Simulation summary

PtZr2Hf in P4/mmm, no. 123 | r²SCAN | volume-normalized absorption cross section of a small nanosphere in water (400–700 nm) 16 μm²/μm³ | volume-normalized absorption cross section of a small nanosphere in water (700–1350 nm) 4.1 μm²/μm³
LaAu2ZnGa2 in P-3m1 | r²SCAN | volume-normalized absorption cross section of a small nanosphere in water (400–700 nm) 16 μm²/μm³ | volume-normalized absorption cross section of a small nanosphere in water (700–1350 nm) 5.4 μm²/μm³
Mo3RbTe3 in P63/m, no. 176 | r2SCAN+rVV10 | volume-normalized absorption cross section of a small nanosphere in water (400–700 nm) 6.8 μm²/μm³ | volume-normalized absorption cross section of a small nanosphere in water (700–1350 nm) 1.5 μm²/μm³
Sc4SbS2 in Cmcm, no. 63 | r²SCAN | volume-normalized absorption cross section of a small nanosphere in water (400–700 nm) 23 μm²/μm³ | volume-normalized absorption cross section of a small nanosphere in water (700–1350 nm) 8.0 μm²/μm³